At the r2SCAN with HSE06 band edges level, a nitrogen interstitial (N_i) in InGa3N4 (P3m1) (in equilibrium with the phases into which the crystal would decompose) shows a formation energy in the +1 charge state with the Fermi level at the valence band maximum of 2.66 eV, a formation energy in the 0 charge state with the Fermi level at the valence band maximum of 4.08 eV and a formation energy in the -1 charge state with the Fermi level at the valence band maximum of 6.00 eV.

At the r2SCAN+rVV10 with HSE06 band edges level, a silicon substitutional on aluminum (SiAl) in Cu2InAlTe4 (I-42m) (in the growth that favours it most) shows a formation energy in the +1 charge state with the Fermi level at the valence band maximum of 0.05 eV, a formation energy in the 0 charge state with the Fermi level at the valence band maximum of 1.20 eV, a formation energy in the -1 charge state with the Fermi level at the valence band maximum of 2.36 eV and a formation energy in the -2 charge state with the Fermi level at the valence band maximum of 4.10 eV.